{"compound": "orthorhombic NiV", "space_group": "No. 51", "method": "r²SCAN", "absolute value of eQV_zz/h at the nickel nucleus [MHz]": 3.00, "highest ν_NQR(Ni) [MHz]": 1.69}